r2SCAN+rVV10 with HSE06 band edges gives the V_Se defect in Ge4Se9 [Pca2_1] (Wyckoff site 4a, x = 0.15, y = 0.3, z = 0.09) (remark: further charges may be stable) a number of singly occupied orbitals in the 0 charge state of 0.00, a number of singly occupied orbitals in the -1 charge state of 1 and a number of singly occupied orbitals in the -2 charge state of 0.00.